DFT results

Task: estimate the r2SCAN result for NbInO4 [#12].
Answer: isochoric specific heat at 298 K 0.421 J/(g K)

Task: estimate the r2SCAN result for Li3AlMo2O14As2 [#2].
Answer: isochoric specific heat at 298 K 0.639 J/(g K)

Q: What does r2SCAN+rVV10 give for Na2ZnBr4 [Pnma]?
A: The isochoric specific heat at 298 K is 0.391 J/(g K).

Q: What does r2SCAN give for YZnSbO [P4/nmm]?
A: The isochoric specific heat at 298 K is 0.310 J/(g K).

Q: What does r2SCAN give for BaZr4P6O24 [#148]?
A: The isochoric specific heat at 298 K is 0.536 J/(g K).

Q: What does r2SCAN give for Nb3LiO8 [#14]?
A: The isochoric specific heat at 298 K is 0.542 J/(g K).

Q: What does r2SCAN give for In3ScS6 [#11]?
A: The isochoric specific heat at 298 K is 0.394 J/(g K).

Task: estimate the r2SCAN result for Ca2YSbO6 [Pc].
Answer: isochoric specific heat at 298 K 0.505 J/(g K)

Task: estimate the r2SCAN+rVV10 result for YBaTe2F [#123].
Answer: isochoric specific heat at 298 K 0.238 J/(g K)

Q: What does r2SCAN+rVV10 give for Rb6Sn5I6F10 [C2/m]?
A: The isochoric specific heat at 298 K is 0.309 J/(g K).

Task: estimate the r2SCAN+U result for RuNiY2O6 [#14].
Answer: isochoric specific heat at 298 K 0.452 J/(g K)

Q: What does r2SCAN give for K3PuO4(OH)2·2H2O [#14]?
A: The isochoric specific heat at 298 K is 0.570 J/(g K).

Q: What does r2SCAN give for MnNaSb [#129]?
A: The isochoric specific heat at 298 K is 0.361 J/(g K).

Q: What does r2SCAN give for Ag3(SeO4)F [P-43m]?
A: The isochoric specific heat at 298 K is 0.387 J/(g K).

Q: What does r2SCAN give for CaZrAs2O8 [#119]?
A: The isochoric specific heat at 298 K is 0.530 J/(g K).

Task: estimate the r2SCAN result for MgZnS2 [Pmc21].
Answer: isochoric specific heat at 298 K 0.576 J/(g K)